Computed values

CN2V8 in C2/m
functional: DFT-r2SCAN
energy above hull: 84 meV/atom
cohesive energy: 5.64 eV/atom
states at Fermi level: 0.61 per eV per atom
unenhanced Sommerfeld coefficient: 15.7 mJ/(mol K²)
density: 6.02 g/cm³

IrLa2Pt in P-3m1
functional: DFT-r2SCAN
energy above hull: 0.0 meV/atom
cohesive energy: 6.21 eV/atom
states at Fermi level: 0.63 per eV per atom
unenhanced Sommerfeld coefficient: 5.96 mJ/(mol K²)
density: 10.67 g/cm³
formation energy with spin-orbit coupling: -1.006 eV/atom